First-principles data

r2SCAN+rVV10 run on In7S10 (space group #155) finished: mean Bader effective charge Q_B of In = 1.27 e, mean Bader effective charge Q_B of S = -0.89 e
r2SCAN with HSE06 band edges run on Li4SeO5 (space group #15), Mg atom occupying a Li lattice site, 8f site at (0.2, 0.34, 0.15), most favorable growth conditions for the defect finished: formation energy with the Fermi level at midgap = 1.05 eV
r2SCAN+U run on LiMnPu2O8 (space group #65) finished: enthalpy of formation = -2.4 eV per atom
r2SCAN run on Y2ScPt9 (space group #123) finished: principal EFG component V_zz at the Y site = 0.14 ×10²¹ V/m², asymmetry parameter η of the Y EFG tensor = 0.00, principal EFG component V_zz at the Sc site = -0.33 ×10²¹ V/m², asymmetry parameter η of the Sc EFG tensor = 0.00, absolute value of the nuclear quadrupole coupling constant of scandium = 1.78 MHz, highest zero-field quadrupole resonance frequency of the Sc nuclei = 0.381 MHz
r2SCAN run on MoZn7 (space group #225) finished: Mo-4d N(E_F) per eV per Mo atom = 0.99, Zn-3d N(E_F) per eV per Zn atom = 0.008
r2SCAN run on TiCo3Ga2 (space group #164) finished: atomic volume = 12 Å³ per atom
r2SCAN+rVV10 run on TiTa6W5 (space group #71) finished: ρ = 16.95 g/cm³, decomposition energy (negative if stable) = 14 meV atom⁻¹, energy of cohesion = 8.16 eV per atom, DOS(E_F) = 0.80 per eV per atom
SCAN+rVV10 run on ordered YAgHf0.5Zr0.5S4 (space group #12) finished: atomic volume = 23 Å³ per atom